According to r²SCAN, SrSi2O5 (space group Cmce) has a Δa/a (%) per 1% ΔV/V of 0.19, a relative change in lattice constant b (%) for a volume expansion of 1% of 0.23 and a relative change in cell parameter c (%) for a relative volume change of 1% of 0.58. At the r²SCAN level, Ca2(PO4)Cl (space group Pbcm) shows an average Bader volume per Ca atom of 12.1 Å^3, an average Bader volume per P atom of 2.7 Å^3, an average Bader volume per O atom of 15.1 Å^3 and an average Bader volume per Cl atom of 29.0 Å^3. According to r²SCAN, alpha-quartz-type GaAsO4 has a DOS effective mass m_d* of the conduction band of 0.43 m₀, an effective density of states in the conduction band at room temperature of 7.1e+18 per cm³, an energy of the next conduction band above the lowest one of 1.32 eV, an effective mass of holes of 12 m₀, a hole DOS effective mass of 25 m₀ and an effective density of states for holes at room temperature of 3.1e+21 per cm³. At the r²SCAN level, CdLu2S4 thiospinel shows a modulus of rigidity (G) of 26.2 GPa, a modulus of elasticity of 70.0 GPa, a transverse contraction ratio of 0.34, a density of 5.80 g/cm3, a bulk modulus B of 71.6 GPa and a universal anisotropy of 0.59. As measured, it has a density of 5.85 g/cm³ (spinel). At the r²SCAN level, AuSc2Se (space group R-3m, #166) shows a n(Sc 3d) per atom summed over filled states of 1.9, an occupied Sc 3d band center relative to the Fermi level of -2.49 eV, a n(Au 5d) per atom summed over filled states of 9.6, an occupied Au 5d band center relative to the Fermi level of -5.12 eV, a n(Se 4p) per atom summed over filled states of 4.8 and an occupied Se 4p band center relative to the Fermi level of -4.58 eV. At the HSE06 + SOC level, Sb2TeS2 (space group R-3m, #166) shows an undoped conductivity σ along lattice vector a divided by scattering time τ at 600 K of 0.00070 ×10¹⁸ per Ω m s, an undoped conductivity σ along lattice vector a divided by scattering time τ at 900 K of 0.041 ×10¹⁸ per Ω m s, a relaxation-time-normalized electrical conductivity of the undoped crystal parallel to the c axis at 600 K of 0.00028 ×10¹⁸ per Ω m s and a relaxation-time-normalized electrical conductivity of the undoped crystal parallel to the c axis at 900 K of 0.017 ×10¹⁸ per Ω m s. According to HSE06 + SOC, WMo2Se4S2 (space group P3m1) has an intrinsic conductivity per unit relaxation time (σ/τ) at T = 600 K of 0.00011 ×10¹⁸ per Ω m s and an intrinsic conductivity per unit relaxation time (σ/τ) at T = 900 K of 0.0076 ×10¹⁸ per Ω m s. According to r²SCAN with HSE06 band edges, interstitial O in BiB3O6 (space group Pca21) has a number of unpaired electrons in the +2 charge state of 0.00, a number of unpaired electrons in the 0 charge state of 0.00, a number of unpaired electrons in the -1 charge state of 1 and a number of unpaired electrons in the -2 charge state of 0.00. At the HSEsol level, AuHgMgLuS4 (space group P2/m, #10) shows a mean atomic volume of 24 Å³/atom. According to r²SCAN shifted to the HSE06 gap, SrGdCuSe2S (space group Cmcm) has a theoretical excess of the optical onset over the energy gap of 0.66 eV, a photon energy hν at the 10 per micron onset of direct absorption of 3.25 eV, a 589 nm absorption coefficient due to k-conserving transitions of 0.00 per μm and an ideal solar cell efficiency for a 0.5 μm thick absorber with direct absorption only of 8.9 %. According to r²SCAN+rVV10, KHgSb (space group P63/mmc) has an absorptive part of the interband relative permittivity at 3 eV of 15 and an absorptive part of the interband relative permittivity at 5 eV of 3.3. At the HSE level, amorphous Si86Ta9Sc5 oxynitride with 20% N (remark: a learned potential made the glass) shows a theoretical band gap including tail states of 4.101 eV. According to r²SCAN, Sn2MnY6S14 (space group P3, #143) has a formation energy from the elements of -1.8 eV atom⁻¹. At the r²SCAN level, MoRh4Zn3 (space group P4/mmm) shows a Mo–Rh nearest-neighbor distance of 2.61 Å and a Rh–Zn nearest-neighbor distance of 2.61 Å. At the r²SCAN level, Ag2CdGeS4 (space group I-42m) (temperature: 300) shows a highest principal lattice thermal conductivity (LTC) at room temperature from an r2SCAN phonon BTE calculation of 0.66 W/m·K, an isotopically pure average lattice thermal conductivity at room temperature (r2SCAN, BTE) of 0.60 W/m·K, a four-phonon (4ph) share of scattering among the phonons responsible for heat transport at room temperature from the Peierls–Boltzmann equation in r2SCAN of 36.5 %, a mean free path above which phonons carry half of the heat at room temperature (Boltzmann transport, r²SCAN) of 5.7 nm, a lattice thermal conductivity along the a axis at room temperature from the Boltzmann transport equation with r2SCAN of 0.66 W/m·K and a κ_lat,b (300 K, BTE, r2SCAN) of 0.66 W/m·K. At the r²SCAN level, Sn6LaSr (space group P4/mmm, #123) shows an average Bader volume per Sr atom of 18.7 Å^3, an average Bader volume per La atom of 23.2 Å^3 and an average Bader volume per Sn atom of 30.3 Å^3. According to r²SCAN, C15 Os2Th has a transport spin polarisation P_t (negative for minority spin) of 0.00 %, a lowest intraband plasma frequency over all polarization directions of 2.69 eV, an ω_p (maximum over directions) of 2.69 eV, a product of bulk resistivity and electron mean free path of 19.1 10⁻¹⁶ Ω m², a best-axis ρλ product of 19.1 10⁻¹⁶ Ω m² and a ρλ figure of merit along the least favorable axis of 19.1 10⁻¹⁶ Ω m². According to r²SCAN, Ta2C (space group Pnnm, #58) has an incompressibility of 275 GPa. According to r²SCAN, θ-Al2O3 (space group C2/m, #12) has an average Bader volume per Al atom of 3.4 Å^3 and an average Bader volume per O atom of 13.4 Å^3. At the r²SCAN+rVV10 level, TiSeF8 (space group P-421c) shows a mean atomic volume of 15 Å³/atom. According to r²SCAN, MgPt3In2 (space group P2/m) has a 400–700 nm absorption cross section per volume of a sphere in water in the small-particle limit of 21 μm²/μm³ and a 700–1350 nm absorption cross section per volume of a sphere in water in the small-particle limit of 5.1 μm²/μm³. At the r²SCAN level, AuCuBaP (space group P4/nmm, #129) shows a n(P 3p) per atom summed over filled states of 4.5 and an occupied P 3p band center relative to the Fermi level of -2.89 eV. At the r²SCAN level, Au2K3 (space group Immm, #71) shows a L* of 50, a CIELAB a* of 14, a colour coordinate b* of -9 and a chroma (C*_ab) of 17. According to r²SCAN+rVV10, the Ni(111)/WC-terminated W2C(110) (ζ-Fe2N structure) interface has an equilibrium interfacial distance d_0 of 1.40 Å. At the r²SCAN level, NbAlO4 (space group Pnc2, #30) shows a modulus of rigidity (G) of 86.7 GPa, a modulus of elasticity of 229 GPa, a transverse contraction ratio of 0.32, a density of 5.04 g/cm3, a bulk modulus B of 205 GPa and a universal anisotropy of 0.56. According to HSE, Sr(NO3)2 (space group Pa-3) has a theoretical energy gap of 5.9 eV. According to r²SCAN, MnNb2Ta (space group P4/mmm, #123) has a net magnetization of 0.0 μB per atom. According to r²SCAN, CuPb2KF8 (space group P-1, #2) has a theoretical energy gap of 0.5 eV. At the r²SCAN level, a neutral Rh-site vacancy in Rh4Ba3Ge4 (space group I-43m, #217) (Rh-rich limit) shows a formation energy of the unrelaxed defect of 2.20 eV and a variation of the total magnetic moment of 0.0 μ_B. According to r²SCAN with HSE06 band edges, N on the O site in olivine Mg2GeO4 (Wyck. 4c, x/a = 0.41, y/b = 0.25, z/c = 0.29) has a number of unpaired electrons in the +1 charge state of 2, a number of unpaired electrons in the 0 charge state of 1 and a number of unpaired electrons in the -1 charge state of 0.00. According to MACE-MPA-0 (machine-learned potential), CdTiAlGa (space group Pmm2) (2 + 2 superlattice) has a formation energy from the elements of -0.2 eV atom⁻¹. According to r²SCAN+U+rVV10, HfCu2NaCl8 (space group P-1, #2) has a hull distance of 34 meV atom⁻¹, a density of 3.58 g/cm3 and a formation energy per atom including spin-orbit coupling of -1.500 eV atom⁻¹.